- ZrPdNi2Si4 in No. 6: r²SCAN reflectance R at λ = 589 nm 52.97 %, n(589 nm) 3.542, optical extinction coefficient at a wavelength of 589 nm 3.081, n(193 nm) 1.802, optical extinction coefficient at a wavelength of 193 nm 2.510
- ScHfAl4 in No. 216: r²SCAN reflectance R at λ = 589 nm 63.84 %, n(589 nm) 4.237, optical extinction coefficient at a wavelength of 589 nm 4.410, n(193 nm) 1.266, optical extinction coefficient at a wavelength of 193 nm 2.646
- Zr2WSi2 in P4/mbm, +2.4% biaxial strain in the (001) plane: LDA reflectance R at λ = 589 nm 50.82 %, optical extinction coefficient at a wavelength of 589 nm 2.824, n(193 nm) 2.090, optical extinction coefficient at a wavelength of 193 nm 2.683
- CaYPd4Si2P2 in No. 99, uniaxially strained by +2% along [110]: PBEsol reflectance R at λ = 589 nm 47.54 %, n(589 nm) 2.654, optical extinction coefficient at a wavelength of 589 nm 2.624, n(193 nm) 1.873, optical extinction coefficient at a wavelength of 193 nm 1.787
- Ba2RuPbS6 in No. 123: PBEsol reflectance R at λ = 589 nm 24.87 %, n(589 nm) 1.825, optical extinction coefficient at a wavelength of 589 nm 1.317, n(193 nm) 1.516, optical extinction coefficient at a wavelength of 193 nm 1.563